At the r²SCAN level, Ac₂ZnO₄ (space group No. 64) shows a D_calc of 9.24 g cm⁻³, a formation energy ΔE_cp relative to the most competing phases of 20 meV per atom and an E_coh per atom of 5.86 eV atom⁻¹.
According to HSE, rubidium hexaiodostannate (space group No. 128) has a calculated direct band gap of 1.36 eV.
At the r2SCAN+rVV10 level, Hg3Re2O8 (space group P-1) shows an atomic volume of 17.9 Å³ per atom.
At the r²SCAN level, Co₅Pd (space group No. 123) shows a D_calc of 9.45 g cm⁻³, an E_coh per atom of 4.59 eV atom⁻¹ and a Fermi-level density of states of 0.88 per eV per atom.
According to GGA-PBEsol, pyrite iron disulfide (space group No. 205) has an enthalpy of formation of -0.71 eV atom⁻¹. In the lab, it shows a formation enthalpy of -178.2 kJ/mol (pyrite, 298.15 K).
According to r2SCAN+rVV10, PdICl (space group No. 29) has a D_calc of 5.51 g cm⁻³ and an E_coh per atom of 2.86 eV atom⁻¹.
At the r²SCAN level, ZnZrNb₂N₄ (space group No. 58) shows a calculated VBM–CBM gap of 0.00 eV.
According to r²SCAN, Li₃Sc(BO₃)₂ (space group No. 147) has a D_calc of 2.68 g cm⁻³ and an E_coh per atom of 5.95 eV atom⁻¹.
According to r2SCAN+U, CoMnF₄ (space group No. 10) has an atomic volume of 12.3 Å³ per atom.
According to r²SCAN, Ca2Rh6B3 (space group Pmm2) has a D_calc of 8.05 g cm⁻³, an E_coh per atom of 5.63 eV atom⁻¹ and a Fermi-level density of states of 0.379 per eV per atom.
At the AM05 level, a neutral N vacancy (site 4 of 4) in alpha-Si3N4 (space group P31c) (28-atom cell) shows a net spin magnetic moment per cell of 1 μ_B and a maximum spin magnetic moment on a single atom of 0.053 μ_B.
According to r2SCAN, for the best-conducting or the mean polarisation, CaNi₂Ge₂ (space group No. 139) has a lowest plasmon energy for the electric field along the most conductive direction or averaged over directions of 16.02 eV.